DFT results

Crystal; Space group; Method; Volume [Å³/atom]
As3SI7; Cm; r²SCAN+rVV10; 35.0